Simulation summary

formula & symmetry & theory & result \\
\hline
CaNp(PO$_{4}$)$_{2}$ & #5 & r2SCAN & magnitude of the spin contribution to the neptunium magnetic moment in the presence of SOC 2.53 μB; total m$_{s}$ (with SOC) 2.87 μB per formula unit \\
RaCuCmSe$_{3}$ & #63 & r2SCAN+rVV10 & absolute local spin moment on curium including SOC 6.53 μB \\